DFT results

Within HSEsol, RbCdSb (space group P63/mmc, no. 194) is found to have a unit-cell volume (6 atoms) of 217.4 Å³.
Rb2AuVSe4 (space group Fddd, no. 70) was studied in r2SCAN+rVV10, where its unit-cell volume equals 1900 Å³ and its number of atoms in the cell equals 64.
Within MACE-MPA-0 (machine-learned potential), HfSeBr2 (space group R3m, no. 160) is found to have a unit-cell volume (hexagonal axes) of 379.2 Å³, a number of atoms in the cell of 12 and a volume per atom of 31.60 Å³.
IrCuS4 (space group P2/m, no. 10) was studied in r²SCAN, where its unit-cell volume (6 atoms) equals 106.7 Å³.
Ca2Cu4AsP3 (space group P-4m2, no. 115) was studied in r²SCAN, where its unit-cell volume equals 161.5 Å³, its number of formula units Z equals 1 and its volume per atom equals 16.15 Å³.
Li31Mg7Mn6N26 (space group P1, no. 1) was studied in r2SCANh, where its unit-cell volume equals 691.6 Å³ and its number of atoms in the cell equals 70.
La3NiGa10 (space group Immm, no. 71) was studied in r2SCAN+rVV10, where its unit-cell volume (28 atoms) equals 564.5 Å³ and its volume per atom equals 20.16 Å³.
CaYAu2Zn2 (space group C2/m, no. 12) was studied in HSEsol, where its unit-cell volume equals 254.0 Å³, its number of formula units Z equals 2 and its volume per atom equals 21.17 Å³.
Within GGA-PBE, CdHg3Se4 (space group P-43m, no. 215) is found to have a unit-cell volume of 244.7 Å³ and a number of formula units Z of 1.
Within r²SCAN, Ca2In4SO7 (space group R3m, no. 160) is found to have a unit-cell volume (hexagonal axes, Z = 3) of 632.4 Å³.
Within r²SCAN, Ga10As13I3 (space group Pm-3, no. 200) is found to have a unit-cell volume (52 atoms) of 1233 Å³.
Within r²SCAN, HfTaRe2 (space group Fm-3m, no. 225) is found to have a unit-cell volume (Z = 4) of 267.4 Å³.
lead hafnate (space group I4cm, no. 108) was studied in HSE, where its unit-cell volume (20 atoms) equals 283.0 Å³.
Within PET-OMAD-S+D3(BJ) (machine-learned potential), LiYC (space group F-43m, no. 216) is found to have a unit-cell volume (12 atoms) of 173.1 Å³.
CoCuSn2 (space group P-3m1) was studied in PET-MAD-S 1.6 (machine-learned potential), where its unit-cell volume equals 70.51 Å³, its number of formula units Z equals 1 and its volume per atom equals 17.63 Å³.
ordered Si0.75Ge0.25 (space group P-4m2, no. 115) was studied in GFN1-xTB (tight binding), where its unit-cell volume (4 atoms) equals 90.21 Å³.